Simulation summary

When CaMgMo2O8 in P-3m1, no. 164 is calculated with DFT-r2SCAN, the unit cell volume (Z = 1) is 178.3 Å³ and the volume per atom is 14.86 Å³.
When GaN is calculated with SCAN, the unit cell volume (Z = 2) is 45.57 Å³ and the volume per atom is 11.39 Å³.
When SrCu2O3 in Pmmn, no. 59 is calculated with DFT-PBE, the unit cell volume is 164.5 Å³ and the number of atoms in the cell is 12.
We ran DFT-PBE on CoPdGe2 in P2_1, no. 4 and found that its unit cell volume (8 atoms) is 119.4 Å³.
When SmAu2Si2 in I4/mmm, no. 139 is calculated with DFT-r2SCAN, the unit cell volume is 187.0 Å³ and the number of formula units Z is 2.
When HfGeF8 in Pmma, no. 51 is calculated with r²SCAN+rVV10, the unit cell volume (Z = 2) is 233.0 Å³ and the volume per atom is 11.65 Å³.
We ran DFT-r2SCAN on CuIn4GaO8 in F-43m, no. 216 and found that its unit cell volume (56 atoms) is 716.1 Å³.
When GeSnSTe in Amm2 is calculated with DFT (LDA), the unit cell volume is 196.0 Å³ and the number of atoms in the cell is 8.